DFT results

FeCo7 (Fm-3m) was studied in DFT-r2SCAN, where its saturation magnetization equals 2.06 T and its spin polarisation at the Fermi level equals -59 %.